Simulation summary

GGA-PBEsol gives ordered Ga0.5Al0.5Sb (P-4m2) a hole mass (harmonic mean over directions) of 0.095 m_e, a shear modulus (Hill average) of 30.31 GPa, a Young's modulus (Hill average) of 76.45 GPa, an elastic constant C11 of 99.30 GPa and an elastic constant C12 of 21.59 GPa.

GGA-PBE gives MgZnSi2S6 (P1) (2 + 2 superlattice) a hole mass (harmonic mean over directions) of 1.720 m_e.

r2SCAN+rVV10 predicts that antifluorite rubidium sulfide (remark: doubtful) has a hole mass (harmonic mean over directions) of 2.719 m_e.

LDA gives lithium antimonide (Fm-3m) (-1.6% biaxial strain in the (001) plane) a hole mass (harmonic mean over directions) of 0.272 m_e, an energy relative to the unstrained cell of 1.382 meV/atom and a mean in-plane stress, positive in tension of -0.841 GPa.

GGA-PBEsol predicts that rock-salt PbSe (Fm-3m) (+3.6% uniaxial strain along [001]) (remark: doubtful: the gap is so narrow that the bands may be inverted) has a hole mass (harmonic mean over directions) of 0.103 m_e. Experiment gives unstrained PbSe (Fm-3m) a hole mass of 0.34 m_e (300 K).

PBEsol+D3 predicts that the cesium zinc chloride CsZnCl3 (Pm-3m) has a hole mass (harmonic mean over directions) of 1.203 m_e, a shear modulus (Hill average) of 23.82 GPa, a Young's modulus (Hill average) of 60.61 GPa, an elastic constant C11 of 69.80 GPa and an elastic constant C12 of 31.65 GPa.

GLLB-SC gives ordered Ge0.25Si0.75O2 (Pmmm) (at 5 GPa) a hole mass (harmonic mean over directions) of 1.471 m_e.

GGA-PBE gives CdZn2S2Te (P3m1) (remark: doubtful: the gap is so narrow that the bands may be inverted) a hole mass (harmonic mean over directions) of 0.191 m_e.

revPBE gives alpha-GeTe (R3m) (+2% biaxial strain in the (0001) plane) a hole mass (harmonic mean over directions) of 0.256 m_e. Experimentally, GeTe (R3m) has a hole mass of 0.3 m_e (2e+20 carriers per cm³, density-of-states).

GLLB-SC predicts that C (Fd-3m) (+2% biaxial strain in the (001) plane, other dimensions held) has a hole mass (harmonic mean over directions) of 0.330 m_e. Measurements on unstrained C (diamond, Fd-3m) find a hole mass of 0.75 m_e (298 K).

GGA-PBEsol gives Al3AsSb2 (P3m1) (+3% uniaxial strain along [0001], other dimensions held) (remark: doubtful: the gap is so narrow that the bands may be inverted) a hole mass (harmonic mean over directions) of 0.153 m_e.

GGA-PBEsol predicts that α-lithium aluminum oxide has a hole mass (harmonic mean over directions) of 1.765 m_e, a shear modulus (Hill average) of 107.2 GPa, a Young's modulus (Hill average) of 259.0 GPa, an elastic constant C11 of 412.0 GPa and an elastic constant C12 of 88.50 GPa.

GGA-PBEsol predicts that zinc blende gallium phosphide (F-43m) (+1.5% biaxial strain in the (001) plane) has a hole mass (harmonic mean over directions) of 0.194 m_e, a shear modulus (Hill average) of 51.81 GPa, a Young's modulus (Hill average) of 127.4 GPa, an energy relative to the unstrained cell of 3.789 meV/atom and a mean in-plane stress, positive in tension of 2.011 GPa. In experiments on unstrained GaP (F-43m), the shear modulus is 56.5 GPa and the Young's modulus is 140 GPa. In experiments on unstrained GaP (zincblende, F-43m), the hole mass is 0.5 m_e (300 K).

GGA-PBEsol gives wurtzite ZnO (P63mc) a hole mass (harmonic mean over directions) of 0.409 m_e. Experimentally, it has a hole mass of 0.59 m_e (wurtzite).

r²SCAN gives zinc blende cadmium sulphide (at 2 GPa) a hole mass (harmonic mean over directions) of 0.347 m_e. In experiments on CdS (wurtzite, zincblende) at ambient pressure, the hole mass is 0.8 m_e (300 K).

GGA-PBEsol gives TiSiC2 (P-4m2) a hole mass (harmonic mean over directions) of 1.188 m_e, a shear modulus (Hill average) of 56.98 GPa, a Young's modulus (Hill average) of 155.4 GPa, an elastic constant C11 of 358.7 GPa and an elastic constant C12 of 67.88 GPa.